Computed values

Within r²SCAN+SOC, mobile holes (h⁺) in La₃Si₃Cl₂ (C2/m) (remark: The undoped crystal's own electrons and holes change the coefficient by 10 μV/K or more up to 10²¹ per cm³ at 300 K, up to 10²¹ at 600 K and up to 10²¹ at 900 K, and the second set's often at heavier doping and lower temperature too. Those values, of which some even have their sign reversed, hang on the overlap, and on giving electrons and holes the same relaxation time. r2SCAN can close a real gap. HSE06 gives these bands no gap) is found to have a Seebeck coefficient S at T = 300 K and doping concentration 1e+18 cm⁻³ of -6 μV/K, a Seebeck coefficient S at T = 300 K and doping concentration 1e+19 cm⁻³ of -6 μV/K, a Seebeck coefficient S at T = 300 K and doping concentration 1e+20 cm⁻³ of -6 μV/K and a Seebeck coefficient S at T = 300 K and doping concentration 1e+21 cm⁻³ of -15 μV/K.
Within HSE, the (101) surface of Cs3MgH5 (I4/mcm) (ending in half a plane of H over H and Cs, from the bulk band edges) is found to have a surface IP of 4.4 eV.
Within r²SCAN+rVV10, Bi₄O₇(010) on a hexagonal CdSe(112̄0) substrate is found to have a work of separation of 0.710 J/m^2, a closest atomic contact across the interface of 2.27 angstrom and an interface dipole (ID) of -2.30 eV.
Within r²SCAN+U and HSE06, FeCoCaF₆ (P4₂nm) is found to have a strongest infrared line wavenumber of 399 1/cm, a maximum IR mode intensity of 774 km/mol, a total infrared absorption intensity of 2258 km/mol and a maximum polar-mode LO frequency ω_LO of 529 1/cm.
Within PBEsol+DMFT, Ti₂SiN (R3̄m) is found to have a maximum long-time d-shell magnetic moment in the paramagnetic phase of 0.119 μB, a max. instantaneous d moment of 1.557 μB and a quasiparticle mass enhancement 1/Z of 1.177.
Mg6Ni2In (Immm) was studied in r²SCAN, where its E_form equals -0.1 eV atom⁻¹.
FeMnLa₂O₆ (P1̄) was studied in r²SCAN+U shifted to the HSE06 gap, where its static refractive index n(0) equals 2.62, its high-frequency relative permittivity equals 6.86, its index of refraction at 589 nm equals 3.68, its birefringence in the long-wavelength limit equals 0.035, its birefringence Δn at 589 nm equals 0.292 and its absorption threshold for vertical transitions at α = 1 μm⁻¹ equals 2.14 eV.
BiCdSrF (P4/nmm) (uniaxial [110] strain of +1%) was studied in PET-OMat-S (machine-learned potential), where its min. optical phonon freq. at Γ (imag. as negative) equals 41.83 1/cm.
Zn₂Au₂Ti (Cmcm) was studied in r²SCAN, where its reflectance (λ = 450 nm) equals 48 %, its reflectance (λ = 550 nm) equals 49 %, its reflectance (λ = 633 nm) equals 52 % and its reflectance (λ = 650 nm) equals 53 %.
Within GGA-PBEsol, the (001) surface of YTiF6 (Fm-3m) (4.1 Å film) is found to have a magnetic moment of 0.1 Bohr magnetons per atom.
Within r²SCAN+rVV10 with HSE06 band edges, a Co substitutional on Cu (Co_Cu) in CuAsO₄ (C2/m) (remark: further charges may be stable) is found to have a (0/1+) CTL above the VBM of 0.89 eV and a (0/1+) CTL below the CBM of 1.26 eV.
Within r²SCAN, Ta₂Mg₂O₅ (P1̄) is found to have a ρ of 8.10 g/cm³, a decomposition energy ΔE_d (compound minus competing phases) of 90 meV per atom, a cohesive energy of 6.47 eV atom⁻¹ and a total density of states (TDOS) at E_F of 0.22 per eV per atom.
Within r²SCAN, Bi₂SmO₄Br (P4/mmm) (at a temperature of 300 K) is found to have an a-axis phonon thermal conductivity κ_ph of 9.6 W/m-K, a lattice thermal conductivity κ_l in the b direction of 9.6 W/m-K and a lattice thermal conductivity along the c axis of 1.5 W/m-K.
Within PET-OMat-S (machine-learned potential), a Si substitutional on Bi (Si_Bi) in BiLi₂RbCl₆ (R3̄) (1/4 substitution) is found to have an energy of substitution of 1.1 eV.
PbCl2-type barium bromide chloride was studied in r²SCAN+rVV10, where its E_form equals -2.7 eV atom⁻¹.
Ca₄AsNSe (I4mm) (at a temperature of 300 K) was studied in r²SCAN, where its median free path ℓ of the phonons that carry heat equals 18 nm, its median heat-carrier speed equals 3.0 km/s and its κ-weighted median phonon relaxation time equals 6.5 ps.
Within PET-OMat-S (machine-learned potential), GaInPSb (Pmm2) (+2% biaxial strain parallel to (100)) is found to have a lattice thermal conductivity at 300 K, averaged over x, y and z of 12.10 W/m-K and an average lattice thermal conductivity of the isotopically pure crystal at 300 K of 12.25 W/m-K.
GaBiTe (Pm) (at a temperature of 300 K) was studied in r²SCAN+rVV10, where its 50% thermal conductivity accumulation frequency at 100 nm grain size equals 39 1/cm and its 90% thermal conductivity accumulation frequency at 100 nm grain size equals 82 1/cm.
Within r²SCAN+rVV10, TeSe₂ (C2) is found to have a hull distance of 0.0 meV per atom, a cohesive energy of 2.65 eV atom⁻¹, a ρ of 5.49 g/cm³ and a formation energy E_f calculated with spin–orbit coupling (SOC) of -0.014 eV atom⁻¹.
The (110) surface of Mg5Rh4Pd (P4/mmm) (8.8 Å film) was studied in r²SCAN+rVV10, where its E_vac − E_F equals 4.4 eV.
Within HSE, the (112̄0) surface plane of Ga₅NP₃As (R3m) (3.8 Å slab) is found to have a calculated E_g of 3.0 eV.
Within r²SCAN+rVV10, CaSrN (C2/m) is found to have a stacking period per layer in the parent crystal of 6.71 angstrom and a minimum interlayer atom–atom distance of 4.55 angstrom.
Within r²SCAN+rVV10, P21/m Nb2Se3(10-1) on Fd-3m LaNi2(100) is found to have a work of separation of 1.69 J/m^2, a closest atomic contact across the interface of 2.29 angstrom and a work function of Nb₂Se₃ minus that of LaNi₂ of 1.42 eV.
Ca4YAu5 (P4/mmm) was studied in r²SCAN, where its real part of the dielectric function at 633 nm equals -5.6 and its imaginary part of the dielectric function at 633 nm equals 4.0.
Within r²SCAN, Ga₄Ru₃Sc (Pmma) is found to have a number of electrons in occupied 3d states per Sc atom of 1.9, an occupied Sc 3d band centre relative to E_F of -2.57 eV, a number of electrons in occupied 4d states per Ru atom of 7.5, an occupied Ru 4d band centre relative to E_F of -2.38 eV, a number of electrons in occupied 4s states per Ga atom of 1.0 and an occupied Ga 4s band centre relative to E_F of -7.53 eV.
NiAs-type CoSb (P63/mmc) was studied in r²SCAN, where its number of electrons in occupied 3d states per Co atom equals 8.0, its occupied Co 3d band centre relative to E_F equals -1.75 eV, its number of electrons in occupied 5s states per Sb atom equals 1.7, its occupied Sb 5s band centre relative to E_F equals -9.93 eV, its number of electrons in occupied 5p states per Sb atom equals 3.4 and its occupied Sb 5p band centre relative to E_F equals -3.93 eV.
AlB2-type chromium diboride was studied in vdW-DF2 (remark: in its own antiferromagnetic order), where its magnetic moment equals 0.0 Bohr magnetons per atom.
BeZnTe₂ (Pmn2₁) was studied in r²SCAN+SOC, where its spin-splitting energy ΔE (VB) equals 0.00 meV, its spin-splitting parameter α of the valence band equals 0.12 eV Å, its conduction band spin-splitting energy equals 32 meV and its spin-splitting coefficient α for conduction electrons equals 0.51 eV Å.
Within r²SCAN+rVV10, Pna21 ZnGeN2(010) on Fm-3m HfO2(110) is found to have a work of separation of 1.78 J/m^2, a closest atomic contact across the interface of 1.73 angstrom and an interface dipole (ID) of 1.92 eV.
Within r²SCAN, Pr₃Si₂O₇Cl₃ (P2₁) (remark: signs depend on the cell's orientation) is found to have an EO coefficient r61 of 0.31 pm/V and an EO coefficient r12 of 0.15 pm/V.
AuYGeTe₃ (P2₁/m) was studied in r²SCAN+rVV10, where its electron density-of-states effective mass equals 0.50 m_0, its conduction band effective density of states N_c at 300 K equals 9e+18 per cm³, its energy of the next conduction band above the lowest one equals 0.26 eV, its hole effective mass m_h* equals 0.42 m_0, its hole density-of-states effective mass equals 1.6 m_0 and its effective valence band density of states (300 K) equals 5.2e+19 per cm³.
Tl2BaNbCl8 (P2/m) was studied in r²SCAN+rVV10, where its splitting between the top valence band and the next same-spin band equals 1.21 eV.